Simulation summary

Crystal & Symmetry & Case & Method & Remark & Result & measured \\
\hline
Pr2BC & C2/m & - & r²SCAN+rVV10 & - & mean Bader charge (Pr) 1.15 e; mean Bader charge (B) 0.02 e; mean Bader charge (C) -2.32 e & - \\
Sc3ZrIr & C2/m & - & r2SCAN & - & volume 21.1 Å³ per atom & - \\
GaMgNiPt & I$\bar{4}$m2, No. 119 & - & r2SCAN & - & mean Bader basin volume (Mg) 4.9 Å³; mean Bader basin volume (Ni) 14.1 Å³; mean Bader basin volume (Pt) 23.0 Å³; mean Bader basin volume (Ga) 13.3 Å³ & - \\
MoNb$_2$Zr & Immm, No. 71 & - & r2SCAN & - & resistivity times mean free path along worst axis 9.91 ×10⁻¹⁶ Ω m² & - \\
Cl$_6$Cs$_2$LiLu & Fm$\bar{3}$m, No. 225 & - & r²SCAN+U, at the ground state's structure & - & estimated depth of Ce³⁺'s 5d level below the conduction band 1.76 eV & - \\
Co$_5$Ni$_5$Pt$_2$ & C2/m, No. 12 & - & r2SCAN & - & volume 11.6 Å³ per atom & - \\
Zr6MoPd & I4/mmm & - & r2SCAN & - & absorption of a small sphere in water (400 to 700 nm) 13 μm²/μm³; absorption of a small sphere in water (700 to 1350 nm) 4.4 μm²/μm³ & - \\
Ni$_4$PbSc & Cmmm, No. 65 & - & HSE03 & without LO-TO splitting & top optical phonon 324 cm⁻¹ & - \\
K3Ti2Br9 & P21 & - & r²SCAN+U+rVV10 & - & volume 30.8 Å³ per atom & - \\
KNa$_2$O$_3$PS & Cm, No. 8 & -1% biaxial strain in the (001) plane & r2SCAN & - & longest distance from O to its first shell of neighbours 1.536 Å; strain normal to the (001) plane 0.670 % & - \\
Ag$_6$BaSb$_2$ & P4/mmm, No. 123 & - & r2SCAN & - & states at Fermi level with spin-orbit coupling 0.25 per eV per atom & - \\
Al$_7$C$_3$N$_3$ & P6$_3$mc, No. 186 & - & r2SCAN & - & width of hyperbolic range 0.62 eV; mean interband ε2 from 800 to 2500 nm 0.73 & - \\
Ge$_3$La$_4$Se$_3$Y$_2$ & C2/m, No. 12 & - & vdW-DF3-opt1 & doubtful: it includes the strain energy of another functional's geometry & energy of formation -1.46 eV per atom & - \\
MgAu4Zn5 & C2/m & - & r2SCAN & - & field gradient Vzz (Mg) -0.43 ×10²¹ V/m²; field gradient's asymmetry (Mg) 0.21; quadrupole coupling size (Mg) 2.07 MHz; highest NQR line (Mg) 0.615 MHz & - \\
hexagonal GaTe & - & - & HSE06+D3 & - & energy of formation -0.39 eV per atom & GaTe (C2/m): formation enthalpy -78.8 kJ/mol (298 K, calorimetry) \\
As$_4$AuPt$_3$Sr$_2$ & P$\bar{4}$m2, No. 115 & - & r2SCAN & - & plasma frequency 3.91 eV; rms Fermi velocity 6.70 ×10⁵ m/s; resistivity times mean free path 22.6 ×10⁻¹⁶ Ω m²; lowest plasma frequency 2.60 eV; highest plasma frequency 4.42 eV; resistivity times mean free path along best axis 18.1 ×10⁻¹⁶ Ω m² & - \\
AlIn$_2$P$_2$Se$_2$ & C2/m, No. 12 & - & HSE03 & - & calculated band gap 0.00 eV & - \\
GeNi$_5$ & C2/m, No. 12 & (100) facet, 2 Ni termination above 2 Ni & r2SCAN & - & work function 4.44 eV & - \\
montroydite (HgO) & Pnma, No. 62 & -2.4% biaxial strain in the (010) plane & ωB97X & - & calculated band gap 7.40 eV & unstrained HgO (montroydite, Pnma): band gap 1.9 eV \\
Li$_3$Lu$_2$Pt$_3$ScSi$_3$ & Imm2, No. 44 & - & PET-OMAD-S (machine-learned potential) & without LO-TO splitting & top optical phonon 401 cm⁻¹ & - \\
Co$_4$IrNi$_4$ & C2/m, No. 12 & - & r2SCAN & - & net moment 1.24 μB per atom & - \\
amorphous Hf$_{17.1}$Si$_{8.7}$La$_{6.2}$Y$_{4.4}$O$_{56}$N$_{7.6}$ & - & - & r²SCAN+rVV10 & a learned potential made the glass & density 6.830 g/cm³; Young's modulus 110.336 GPa; mean coordination of the cations 5.782; mean bond length 2.148 Å; formation energy -3.320 eV/atom & - \\
Al$_3$In$_4$Sb$_7$ & Imm2, No. 44 & neutral V$_{In}$ defect (site 2 of 2), 28-atom cell & PBEsol & - & calculated gap between filled and empty levels 0.000 eV & - \\
CuPdPtRu & F$\bar{4}$3m, No. 216 & - & LDA & - & density of states within about 0.2 eV of the Fermi level 1.423 states/eV per atom; mean Fermi velocity 2.126 10⁵ m/s; spin polarisation near the Fermi level -17.69 %; largest spin moment on one atom 1.168 μB & - \\
Zr(PO4)F & C2/c & interstitial H & HSE06 & - & transition level above valence band (+1/-1) 4.40 eV; transition level below conduction band (+1/-1) 1.73 eV & - \\
BeSe$_4$Zn$_3$ & P$\bar{4}$3m, No. 215 & at 600 K & r2SCAN & - & cubic forces at classical thermal displacements percent of harmonic 27; four phonon percent of heat carrying phonons scattering 24; tunnelling percent of conductivity 3 & - \\
amorphous Hf0.9B0.1O1.42N0.35 on Si & - & - & r2SCAN & a learned potential made the glass; this method failed its lab check & insulator density 8.770 g/cm³; insulator's optical permittivity 4.537 & - \\
Co$_2$Ni$_5$Rh$_5$ & C2/m, No. 12 & - & r2SCAN & - & mean Bader basin volume (Co) 10.4 Å³; mean Bader basin volume (Ni) 10.6 Å³; mean Bader basin volume (Rh) 14.5 Å³ & - \\
Fe$_3$Al$_2$Si$_3$(001) [P$\bar{1}$]/ZnPdF$_6$(12$\bar{3}$2) [R$\bar{3}$] interface & - & - & r²SCAN+rVV10 & - & work of separation 5.13 J/m²; shortest distance across 1.67 Å; interface dipole -3.50 eV & - \\
FeMn$_{11}$O$_{48}$P$_{12}$ & Pm, No. 6 & - & r²SCAN+U & - & elastic constant (C11) 107 GPa; elastic constant (C12) -3.6 GPa; elastic constant (C13) 28.8 GPa; elastic constant (C22) 184 GPa; elastic constant (C23) -15.4 GPa; elastic constant (C33) 137 GPa & - \\
alpha-C$_3$Mg$_2$ & - & +2% biaxial strain in the (001) plane & rSCAN & - & volume 12.7 Å³ per atom & - \\
stannite CdCu$_2$S$_4$Sn & I$\bar{4}$2m, No. 121 & +0.5% uniaxial strain along [110] & PBEsol & - & volume 20.8 Å³ per atom & - \\